Computed values

formula	space group	system	method	remark	result
Al1 Co1 Fe6	Cmmm, No. 65	-	DFT-r2SCAN	-	magnetic polarization J 2.16 T; spin polarization ratio at the Fermi level -17 %
ThI2Br2	C2/m	-	r2SCAN+rVV10	-	hole band mass in a direction inclined at 16° to [100] 0.89 m0; hole effective mass along the b axis 1.1 m0; m_h at 16° to the (001) plane normal 7.6 m0
C1 Mg1 N2	R-3m, No. 166	under 4 GPa	DFT-r2SCAN	-	average electron effective mass 0.94 m0
Ba1 Cr1 S2	P4/nmm, No. 129	-	DFT-HSE06	-	computed VBM–CBM gap 1.1 eV
Co4 Nb1 Sc3	I4/mmm, No. 139	-	DFT-r2SCAN	-	niobium site moment -0.31 μ_B; cobalt site moment 1.27 μ_B
Cu2 Hg1 Se2 Si1 Te2	C2, No. 5	-	DFT-PBEsol	-	polycrystalline shear modulus in the Voigt-Reuss-Hill approximation 23.77 GPa; Hill Young's modulus E_H 63.18 GPa; Poisson's ratio (Voigt–Reuss–Hill average) 0.329; isotropic aggregate V_P 3.792 km/s; transverse sound velocity v_t of the polycrystalline aggregate 1.913 km/s; θ_D^el 219.7 K
tetragonal CsN3	I4/mcm	-	r2SCAN + SOC	-	VB spin splitting 0.00 meV; VB spin-splitting coefficient α 0.00 eV Å; spin splitting of the conduction band 0.00 meV; CB spin-splitting coefficient α 0.00 eV Å
SrF2(110) deposited on trigonal SiO2(10-11), lattice match 2	-	-	r2SCAN+rVV10	-	minimum interfacial distance 1.61 Å
stannite Ag2CdGeSe4	I-42m, No. 121	nitrogen at the selenium position, growth conditions giving the lowest defect formation energy	r2SCAN+rVV10 with HSE06 band edges	-	formation energy ΔE_f with the Fermi level at the center of the bandgap 3.01 eV
Ga3 Pt4 Zn4	Immm, No. 71	-	DFT-r2SCAN	-	DOS at the Fermi level 0.37 per eV per atom
Al1 Na1 O8 Se2	C2/m, No. 12	-	DD-r2SCANH	-	computed VBM–CBM gap 7.7 eV
In4Ga2Bi	Cmmm	-	DFT-r2SCAN	elastically unstable	mass density 7.51 g/cc
Au1 La2 O4	I4/mmm, No. 139	-	DFT-r2SCAN	-	luminous transmittance T_lum for a 10 nm thin film 97 %; width of the hyperbolic frequency range 1.64 eV; average imaginary part of the interband relative permittivity (800–2500 nm) 0.00
Li1 O3 Ta1	P-1, No. 2	conduction electrons	HSE06 + SOC	-	300 K Seebeck coefficient when doped to 1e+18 carriers per cubic centimeter -779 uV/K; 300 K Seebeck coefficient when doped to 1e+19 carriers per cubic centimeter -580 uV/K; 300 K Seebeck coefficient when doped to 1e+20 carriers per cubic centimeter -383 uV/K; 300 K Seebeck coefficient when doped to 1e+21 carriers per cubic centimeter -191 uV/K
Ga2 Mg5	Ibam, No. 72	-	DFT-r2SCAN	-	n(Ga 4s) per atom summed over filled states 1.7; mean energy of the filled gallium 4s states measured from the Fermi level -6.44 eV; n(Ga 4p) per atom summed over filled states 3.9; mean energy of the filled gallium 4p states measured from the Fermi level -2.39 eV
delafossite PdCoO2	R-3m	-1.2% biaxial strain in the (0001) plane	DFT-PBEsol	-	softest optical mode frequency at q = 0 (negative if unstable) 160.5 cm⁻¹